Calculated properties

formula	space group	method	vibrational entropy at 50 K [J/(mol K)]	vibrational entropy at 100 K [J/(mol K)]	vibrational entropy at 200 K [J/(mol K)]	vibrational entropy at 298 K [J/(mol K)]	vibrational entropy at 600 K [J/(mol K)]	vibrational entropy at 1000 K [J/(mol K)]
V₃OF₅	C2/m, #12	r2SCAN+U	8.1	40.5	118.8	186.3	327.6	438.3